Computed values

r2SCAN+rVV10 gives a film of ferroelectric orthorhombic ZrO2 (110) on Pd (111) (remark: this method missed its lab check) a total (electronic + ionic) dielectric constant of the film's bulk phase along the interface normal of 24.4 and a clamped-ion bulk permittivity of the film material in the film thickness direction of 5.11.